Calculated properties

Si-II; DFT (LDA); volume of the unit cell: 59.24 Å³; number of atoms in the cell: 4
W2CuRh (Pmm2, orthorhombic); hybrid DFT (HSE06); volume of the unit cell (Z = 1): 56.58 Å³
MnPdPt2 (P4/mmm, tetragonal); DFT (r2SCAN); volume of the unit cell: 59.56 Å³; number of atoms in the cell: 4
BaAgSn (P-6m2, hexagonal); DFT (PBEsol); volume of the unit cell (Z = 1): 88.97 Å³
Cd3Zn2SeTe4 (R3m, rhombohedral); DFT (PBEsol); volume of the unit cell (hexagonal axes): 911.7 Å³; number of formula units Z: 3
CoNi3Cu4 (P4mm, tetragonal); MACE-MPA-0 (machine-learned potential); volume of the unit cell: 91.83 Å³; number of atoms in the cell: 8
MgSiP2 (Pna21, orthorhombic); DFT (PBEsol); volume of the unit cell: 333.4 Å³; number of atoms in the cell: 16
BeAl2SiN4 (I-42m); MS1; volume of the unit cell (Z = 2): 151.0 Å³
LaMg2Sb2 (P-3m1, trigonal); r²SCAN+rVV10; volume of the unit cell: 143.8 Å³; number of atoms in the cell: 5
wurtzite ZnO (P63mc, hexagonal); PET-OMAD-S (machine-learned potential); volume of the unit cell (4 atoms): 47.24 Å³
Rb14Cu30Au15 (P4/mmm); DFT (r2SCAN); volume of the unit cell (Z = 1): 1328 Å³; volume per atom: 22.51 Å³
ZrW3Zn (P4/nmm, tetragonal); DFT (r2SCAN); volume of the unit cell: 338.2 Å³; number of formula units Z: 4
Li3Y2InF12 (P2/c, monoclinic); DFT (r2SCAN); volume of the unit cell: 416.2 Å³; number of atoms in the cell: 36
Hf2ZrTiSe8 (I-42m, tetragonal); DFT (PBEsol); volume of the unit cell: 548.6 Å³; number of formula units Z: 2
Ca2NiZn (P21/m); DFT (r2SCAN); volume of the unit cell: 190.6 Å³; number of formula units Z: 2
YIrGa4 (Pmma, orthorhombic); DFT (r2SCAN); volume of the unit cell (12 atoms): 214.4 Å³
CsRh2In2 (P4/nmm); r²SCAN+rVV10; volume of the unit cell: 249.7 Å³; number of atoms in the cell: 10
NbCrGe (P-62m, hexagonal); DFT (PBEsol); volume of the unit cell (Z = 3): 129.0 Å³; volume per atom: 14.33 Å³
Hf5MoIr4 (P4/mmm, tetragonal); optB88-vdW; volume of the unit cell: 176.9 Å³; number of formula units Z: 1
V3Mn2Al (P4mm); DFT (r2SCAN); volume of the unit cell (Z = 1): 81.00 Å³
BaSr2In4O9 (R32); DFT (PBEsol); volume of the unit cell (hexagonal axes): 711.0 Å³; number of atoms in the cell: 48
β-cristobalite SiO2 (I-42d, tetragonal); DFT (r2SCAN); volume of the unit cell: 179.0 Å³; number of atoms in the cell: 12; volume per atom: 14.91 Å³
BaTa3NbO6 (Pmmm, orthorhombic); SevenNet-l3i5 (machine-learned potential); volume of the unit cell (Z = 1): 148.5 Å³
Mn2FeN3 (P63/mmc, hexagonal); DFT (r2SCAN); volume of the unit cell: 126.8 Å³; number of formula units Z: 2; volume per atom: 10.57 Å³
InGaSnO5 (P2/m); hybrid DFT (HSE06); volume of the unit cell (32 atoms): 409.6 Å³
pyrite-type CdS2 (Pa-3, cubic); hybrid DFT (HSE06); volume of the unit cell: 256.2 Å³; number of formula units Z: 4
CuAgSi4P6 (Cm, monoclinic); vdW-DF-C09; volume of the unit cell (24 atoms): 451.9 Å³; volume per atom: 18.83 Å³
RuCrCN (P63mc, hexagonal); SevenNet-l3i5 (machine-learned potential); volume of the unit cell (Z = 2): 77.33 Å³
RbRhF4 (C2/c); DFT (r2SCAN); volume of the unit cell (24 atoms): 360.5 Å³
Ta3Cr3N (Fd-3m, cubic); r²SCAN+rVV10; volume of the unit cell (Z = 16): 1473 Å³
RuGa31Sb8As24 (Cm); r²SCAN+rVV10; volume of the unit cell (Z = 2): 3055 Å³; volume per atom: 23.87 Å³
CaAcPTe (R3m, rhombohedral); r²SCAN+rVV10; volume of the unit cell (hexagonal axes): 379.6 Å³; number of formula units Z: 3